According to r2SCAN+rVV10, melt-quenched amorphous C:H (60 at.% C and 40 at.% H, 1.737 g/cm3) (remark: a learned potential made the glass) has a glass-limit thermal conductivity at 300 K from Cahill's formula of 1.8 W/m·K, a Cahill-Pohl lower limit to the thermal conductivity at high T of 2.7 W/m·K, a longitudinal elastic wave speed of 8.80 km s⁻¹ and a transverse speed of sound of 4.73 km s⁻¹.